Crystal  Space group  Case  Theory  Remark  Result
RbBiCr4O14  P21/c  Pb on Bi's site  r²SCAN with HSE06 band edges  -  E(+/−) - E_VBM 1.31 eV; E_CBM - E(+/−) 2.11 eV
CaHe2TiF6  Fm-3m  -  DFT-HSE06  -  computed energy band gap 7.13 eV
Er2CoGa8  P4/mmm  -  DFT-r2SCAN  -  σ_abs/V for a small spherical nanoparticle in water at λ = 400–700 nm 11 μm²/μm³; σ_abs/V for a small spherical nanoparticle in water at λ = 700–1350 nm 3.9 μm²/μm³
La2CoCu  Amm2  -  DFT-r2SCAN  -  ωp 1.99 eV; RMS Fermi velocity 2.29 ×10⁵ m/s; λ × ρ0 30.3 ×10⁻¹⁶ Ω m²; minimum plasma frequency 1.67 eV; ωp,max 2.42 eV; ρ0λ along the best axis 21.6 ×10⁻¹⁶ Ω m²
In3AsTeSe2  Cm  -  DFT-r2SCAN  signs depend on the cell's orientation  d32 coefficient for second-harmonic generation -83.4 pm/V; d11 coefficient for second-harmonic generation 59.7 pm/V; d13 coefficient for second-harmonic generation -48.2 pm/V; d12 coefficient for second-harmonic generation -19.4 pm/V; d33 coefficient for second-harmonic generation 17.0 pm/V; d31 coefficient for second-harmonic generation 14.6 pm/V
Sn3Si2  Imm2  -0.5% axial strain in the [010] direction  SevenNet-l3i5 (machine-learned potential)  -  strain energy Es 0.132 meV atom⁻¹; longitudinal stress in uniaxial tension (+) or compression (−) -0.289 GPa
K4U3S10  I4mm  -  r²SCAN+rVV10  -  Bader partial charge averaged over K sites 0.86 e; Bader partial charge averaged over U sites 2.16 e; Bader partial charge averaged over S sites -0.99 e
W7Ir  C2/m  -  SevenNet-0 (machine-learned potential)  -  bulk modulus 321 GPa
CoNiPd6  P4/mmm  -  DFT-r2SCAN  -  interband part of Im ε(ω) at a photon energy of 0.5 eV 82; interband part of Im ε(ω) at a photon energy of 0.75 eV 48; interband part of Im ε(ω) at a photon energy of 1 eV 44; interband part of Im ε(ω) at a photon energy of 1.25 eV 36; interband part of Im ε(ω) at a photon energy of 1.5 eV 29; interband part of Im ε(ω) at a photon energy of 2 eV 19
chopinite tribasic magnesium phosphate  P21/c  electron carriers  r²SCAN + SOC  -  S (300 K, doping 1e+18 cm⁻³) -397 uV/K; S (300 K, doping 1e+19 cm⁻³) -207 uV/K; S (300 K, doping 1e+20 cm⁻³) -65 uV/K
La4COS2  P2/m  -  DFT-r2SCAN  -  interband part of Im ε(ω) at a photon energy of 0.5 eV 24; interband part of Im ε(ω) at a photon energy of 0.75 eV 14; interband part of Im ε(ω) at a photon energy of 1 eV 6.4; interband part of Im ε(ω) at a photon energy of 1.25 eV 3.3; interband part of Im ε(ω) at a photon energy of 1.5 eV 3.0; interband part of Im ε(ω) at a photon energy of 2 eV 4.0
FrY5S8  C2/m  -  DFT-HSE06  -  computed energy band gap 3.09 eV